Calculated properties

compound & space group & theory & result \\
\hline
Hg₂SnGeAs₄ & No. 82 & PET-OMat-S (machine-learned potential) & unit cell volume 451.2 Å³; number of formula units Z 2; volume per atom 28.20 Å³ \\
AuCd-type MoPt & - & r²SCAN+SOC & cell volume 60.42 Å³; number of formula units Z 2 \\
ordered Sn₀.₅Ge₀.₅As & No. 122 & optB86b-vdW & unit cell volume (16 atoms) 398.3 Å³ \\
KTlCdSiS4 & I222 & PBEsol & volume of the conventional unit cell (16 atoms) 375.9 Å³ \\
BaNi₂SiP₃ & No. 131 & r2SCAN & cell volume V (14 atoms) 252.1 Å³; volume per atom 18.01 Å³ \\
Cu2Sb-type dimanganese antimonide & - & BLYP & volume of the conventional unit cell (Z = 2) 106.9 Å³; volume per atom 17.81 Å³ \\
Ni₂ZnGa & No. 123 & r2SCAN & cell volume (4 atoms) 47.00 Å³ \\
GaSiSe & No. 166 & r²SCAN+rVV10 & volume of the conventional unit cell (hexagonal axes) 440.1 Å³; number of atoms in the cell 18 \\
Tl3VSe2S2 & Fmm2 & r2SCAN & unit cell volume (Z = 4) 917.9 Å³ \\
HfSi2 & Fddd & MACE-MPA-0 (machine-learned potential) & unit-cell volume 387.1 Å³; number of atoms in the cell 24 \\
BaTiS4 & C2/c & r2SCAN & cell volume 671.7 Å³; number of formula units Z 4 \\
CeCo₂Si₂ & No. 139 & r2SCAN & conventional cell volume (Z = 2) 152.6 Å³ \\
SnO₂ (stannic oxide) & No. 154 & PET-OMat-S+D3(BJ) (machine-learned potential) & volume of the unit cell (Z = 3) 146.5 Å³ \\
InGaSb2 & P3m1 & MS2 & unit cell volume 125.4 Å³; number of formula units Z 1 \\
ZrZn₂Sn & No. 123 & r2SCAN & unit-cell volume 72.52 Å³; number of atoms in the cell 4 \\
AgTaO₃ (silver tantalate) & No. 161 & optB88-vdW & unit cell volume (hexagonal axes) 369.6 Å³; number of formula units Z 6 \\
ZrSnGe₂O₈ & No. 44 & r2SCAN & cell volume V (Z = 2) 262.4 Å³ \\
Zn₂AuInTe₄ & No. 31 & r2SCAN & conventional cell volume 493.6 Å³; number of atoms in the cell 16 \\
Tl₅PbSi₃ & No. 11 & r2SCAN & volume of the conventional unit cell (72 atoms) 1945 Å³; volume per atom 27.02 Å³ \\
Ba₂Mg₅Ag₅ & No. 47 & SevenNet-0 (machine-learned potential) & volume of the conventional unit cell (Z = 1) 301.3 Å³ \\
Mn₃Co₄Si & No. 139 & PET-OMat-S (machine-learned potential) & cell volume V (16 atoms) 181.7 Å³ \\
TbPd₄Cd₃ & No. 229 & r2SCAN & unit cell volume (Z = 2) 285.9 Å³ \\
Hf4CN3 & Pm-3m & revPBE & unit cell volume (Z = 1) 96.96 Å³ \\
CsRbPdH₂ & No. 63 & PBEsol & volume of the unit cell 485.3 Å³; number of atoms in the cell 20; volume per atom 24.27 Å³ \\
brownmillerite-type dicalcium aluminate & - & PBEsol & volume of the unit cell (Z = 4) 405.4 Å³; volume per atom 11.26 Å³ \\
ordered AlTe₀.₅Se₀.₂₅S₀.₂₅ & No. 160 & PET-MAD-S 1.6+D3(BJ) (machine-learned potential) & volume of the conventional unit cell (hexagonal axes, 24 atoms) 647.2 Å³; volume per atom 26.97 Å³ \\
ordered InTe₀.₅S₀.₅ & No. 31 & PBEsol & unit cell volume (8 atoms) 216.7 Å³; volume per atom 27.09 Å³ \\
AgZn₂GaAl & No. 11 & r2SCAN & unit cell volume 169.5 Å³; number of atoms in the cell 10; volume per atom 16.95 Å³ \\
RbCdInCl₆ & No. 149 & r2SCAN & cell volume V (9 atoms) 285.1 Å³ \\
hexagonal iron(II) telluride & No. 194 & PBEsol & unit cell volume (4 atoms) 69.15 Å³ \\
Li₂ThO₃ & No. 65 & r2SCAN & volume of the unit cell 163.1 Å³; number of formula units Z 2 \\
KCuFe2S4 & Cc & r2SCAN & cell volume V (Z = 4) 758.7 Å³; volume per atom 23.71 Å³ \\